Calculated properties

When silicon replacing aluminum in La3ZnAlS7 (space group P6_3) (defect formation energy minimized over growth conditions) is calculated with r2SCAN with HSE06 band edges, the defect formation enthalpy with the Fermi energy at midgap is -0.14 eV.
We ran DFT (r2SCAN) on Sc3InN2 (space group P6_3/mmc) and found that its average volume per atom is 15.1 Å3/atom.
When the cubic Laves phase ScNi2(100)/cubic RbBr(100) interface is calculated with r2SCAN+rVV10, the shortest nearest-neighbour distance across the interface is 2.74 Å and the interface dipole is 1.48 eV.
We ran r2SCAN+U on MnGeTeO6 (space group P312) and found that its modulus of rigidity is 66.4 GPa, its Young modulus is 172 GPa, its Poisson coefficient is 0.29, its theoretical density is 5.71 g/cc, its modulus of hydrostatic compression is 128 GPa and its universal anisotropy index A^U is 0.81.
When AgTaCl6 (space group R-3) (+1.5% biaxial strain parallel to (0001)) is calculated with RS-DDH+SOC, the calculated band gap is 4.15 eV.
We ran r2SCAN+DMFT at 600 K with J = 0.4 eV and a fixed double counting on V5Fe4B2 (space group Cmmm) (j: 0.4, double counting: fixed, bands: r2scan, kelvin: 600) and found that its smaller of the magnetic-ion shares of the valence and conduction band edge states in DMFT, taken as 0 when no gap exists or a wide band sets it is 0.00 %.
We ran PET-OMAD-S (machine-learned potential) on Ta5Zr2 (space group I4/mmm) and found that its elastic stiffness constant C44 is 30.19 GPa, its Poisson's ratio (Voigt–Reuss–Hill average) is 0.411, its longitudinal sound speed in the polycrystalline material is 3.413 km/s, its isotropic aggregate VS is 1.330 km/s and its elastic Debye temperature θD is 168.5 K.
When SrNi3Pd4O12 (space group Im-3) is calculated with r2SCAN+U, the Sr 4d contribution to N(EF) in states per eV per Sr atom is 0.023, the Ni 3d contribution to N(EF) in states per eV per Ni atom is 0.35, the Pd 4d contribution to N(EF) in states per eV per Pd atom is 0.29 and the O 2p contribution to N(EF) in states per eV per O atom is 0.26.
We ran DFT (r2SCAN) on BaNi2Cu3 (space group Cmcm) and found that its DOS(EF) is 0.72 per eV per atom.
When MnZr4Te8 (space group C2/m) is calculated with r2SCAN+rVV10, the average volume per atom is 28.5 Å3/atom.
When MgZr8 (space group I4/mmm) is calculated with DFT (r2SCAN), the electron count per formula unit in the interstitial region is 0.10.
We ran r2SCAN+rVV10 on WMoTe2S2 (space group P-6m2) (at 300 K) and found that its intragranular κ_lat along the a axis (grain size 100 nm) is 22 W/(m·K), its lattice contribution to the thermal conductivity along b within one grain of size 100 nm is 22 W/(m·K) and its lattice thermal conductivity along the c axis within a single 100 nm grain is 0.37 W/(m·K).
When holes in wurtsalt ZnZrN2 (space group P3m1) is calculated with HSE06 + spin-orbit coupling, the thermopower S with 1e+18 carriers/cm³ at 300 K is 503 μV K⁻¹, the thermopower S with 1e+19 carriers/cm³ at 300 K is 310 μV K⁻¹, the thermopower S with 1e+20 carriers/cm³ at 300 K is 141 μV K⁻¹ and the thermopower S with 1e+21 carriers/cm³ at 300 K is 45 μV K⁻¹.
When the bcc Mo(110)/cuprite Cu2O(110) interface is calculated with r2SCAN+rVV10, the shortest nearest-neighbour distance across the interface is 1.99 Å.
We ran DFT (r2SCAN) on CuInGa2 (space group Cmcm) and found that its main component Vzz of the EFG tensor at Cu is -1.30 ×10²¹ V/m², its η of the EFG at Cu is 0.88, its magnitude of CQ(Cu) is 6.92 MHz, its Cu NQR frequency ν_NQR (highest line) is 3.88 MHz, its main component Vzz of the EFG tensor at In is 9.18 ×10²¹ V/m² and its η of the EFG at In is 0.94.
When TlBaTaS4 (space group Pnma) is calculated with r2SCAN+rVV10, the minimum Ta–S interatomic distance is 2.25 Å, the minimum Ba–S interatomic distance is 3.18 Å and the minimum Tl–S interatomic distance is 3.25 Å.
When Nb3Si(PO4)6 (space group R3) is calculated with DFT (r2SCAN), the energy above the ground-state hull is 3 meV atom⁻¹, the atomization energy per atom is 5.89 eV atom⁻¹ and the theoretical density is 3.17 g/cc.
We ran DFT (r2SCAN) on Y5RuAu4 (space group P4/mmm) and found that its bulk elastic modulus is 99 GPa.
We ran DFT (r2SCAN) on a ZrIr3 contact on InAlAs2(001) and found that its interfacial energy is 0.78 J/m^2.
When NaZn2AlSe4 (space group I-42m) is calculated with r2SCAN+rVV10, the magnitude of CQ(Zn) is 6.69 MHz, the Zn NQR frequency ν_NQR (highest line) is 2.01 MHz, the main component Vzz of the EFG tensor at Al is -0.66 ×10²¹ V/m², the η of the EFG at Al is 0.00, the magnitude of CQ(Al) is 2.35 MHz and the Al NQR frequency ν_NQR (highest line) is 0.704 MHz.
We ran DFT (r2SCAN) on Cr2MnNi9 (space group P4/mmm) and found that its small-sphere absorption in water over the 400–700 nm range is 10 μm²/μm³ and its small-sphere absorption in water over the 700–1350 nm range is 4.8 μm²/μm³.
We ran r2SCAN+rVV10 on KTa2Te4 (space group C2/m) and found that its Te 5p PDOS per atom integrated over occupied states is 4.4 and its normalized first moment of the occupied Te 5p projected density of states about EF is -2.79 eV.
We ran HSE06 + spin-orbit coupling on InAs0.375P0.625/InAs0.125P0.875 on InP(001) and found that its band offset CBM(InAs0.125P0.875) − CBM(InAs0.375P0.625) is 0.115 eV, its band offset VBM(InAs0.375P0.625) − VBM(InAs0.125P0.875) is 0.163 eV, its calculated band gap Eg of InAs0.375P0.625 is 0.956 eV and its calculated band gap Eg of InAs0.125P0.875 is 1.234 eV.
When Sr2Rh2Ni (space group Immm) is calculated with PET-OMat-S (machine-learned potential), the average volume per atom is 22.0 Å3/atom.